Within PBEsol+DMFT, K$_2$CoF$_2$Br$_2$ (C2/m, monoclinic) (+2% biaxial strain in the (001) plane) is found to have a largest local d moment surviving at long times in the paramagnet of 2.954 μ_B and a maximum equal-time d-shell moment of 2.967 μ_B.
Within PBEsol+DMFT at 600 K with a fixed double counting, paramagnetic, Ti$_5$CuSb$_3$ (titanium copper antimonide) (P6$_3$/mcm, hexagonal) is found to have a DMFT-calculated electronic gap of the paramagnet of 0.0 eV, a mass enhancement m*/m from DFT+DMFT of 1.25, a γ$_{DMFT}$ per f.u. of 14.5 mJ/(mol K²), a highest DMFT-calculated instantaneous local moment along the quantization axis of 1.70 μ_B and a largest long-time local moment (z component, paramagnetic DMFT) of 0.18 μ_B.
Y$_3$CoO$_6$ (yttrium cobalt oxide) (Cmc2$_1$, orthorhombic) was studied in r²SCAN, where its enthalpy of formation equals -3.2 eV atom⁻¹.
GdHf$_3$Ti$_8$O$_{23}$F (P1, triclinic) was studied in HSE, where its theoretical E$_g$ equals 4.9 eV.
Within r²SCAN with HSE06 band edges, a vacant Zn site in ZnTi(BO$_3$)$_2$ (P2$_1$/c, monoclinic) is found to have an unpaired electron number in the q = +2 state of 0.00, an unpaired electron number in the q = +1 state of 1, an unpaired electron number in the q = 0 state of 0.00, an unpaired electron number in the q = -1 state of 1 and an unpaired electron number in the q = -2 state of 0.00.
Within r²SCAN, Ta$_2$W$_2$MoSi$_{10}$ (tantalum tungsten molybdenum silicide) (Fmm2, orthorhombic) is found to have a density of electronic states g(E) within roughly 0.4 eV on either side of the Fermi level of 0.205 states/eV per atom.
Within r²SCAN, CoAuP (cobalt gold phosphide) (P4/nmm, tetragonal) is found to have a lowest zone-center optical phonon frequency (negative if imaginary) of 27.76 1/cm.
TlCuSbBr$_6$ (C2, monoclinic) was studied in r²SCAN+rVV10, where its m$_n$* at 5° to the bc-plane normal equals 7.4 mₑ, its electron effective mass m$_e$* at 5° from c equals 20 mₑ and its effective mass of electrons along the crystallographic b axis equals 47 mₑ.